First-principles data

Within r²SCAN+rVV10, tetragonal Hf2Ge [I4/mcm] is found to have a formation energy of -0.7 eV per atom.
Within PBEsol, rhombohedral Sc4Ga3N7 [R-3m] is found to have a formation energy of -1.2 eV per atom.
tetragonal LaY2Co2B2O3 [I4/mmm] was studied in r2SCAN, where its formation energy equals -1.9 eV per atom.
FePd6Pt3 [P21/m] was studied in r2SCAN, where its formation energy equals -0.1 eV per atom.
hexagonal MgIrP [P-6m2] was studied in r2SCAN, where its formation energy equals -0.6 eV per atom.
Within r2SCAN, cubic Pr6Pd13Cd4 [Im-3m] is found to have a formation energy of -0.8 eV per atom.
orthorhombic LiTlCo2F8 [Cmmm] was studied in r²SCAN+U, where its formation energy equals -2.4 eV per atom.
Within r²SCAN+rVV10, La2ReO5 [I4/m] is found to have a formation energy of -3.1 eV per atom.
Within SevenNet-0 (machine-learned potential), V5Si [Cmmm] is found to have a formation energy of -0.2 eV per atom.
triclinic Sn2Ge2Te5Se3 [P1] was studied in PET-MAD-S 1.6 (machine-learned potential), where its formation energy equals -0.2 eV per atom.
Within r²SCAN+rVV10, Ga2Al3Sb3Te3 [P1] is found to have a formation energy of -0.3 eV per atom.
monoclinic SnGeSe2 [Cm] was studied in PBEsol, where its formation energy equals -0.3 eV per atom.
monoclinic calcium orthosilicate (Ca2SiO4) [P2_1/m] was studied in r2SCAN, where its formation energy equals -3.3 eV per atom. In experiments on Ca2SiO4 (β, P21/c), the formation enthalpy is -538 kcal/mol (single crystal, 298 K).
monoclinic Cd2Si2AsN3 [C2] was studied in PBEsol, where its formation energy equals -0.4 eV per atom.
Cs2UI6 [P-3m1] was studied in PBEsol, where its formation energy equals -1.4 eV per atom.
RbGeSbBr6 [P312] was studied in r²SCAN+D3(BJ)-ATM (remark: doubtful: it includes the strain energy of another functional's geometry), where its formation energy equals -1.1 eV per atom.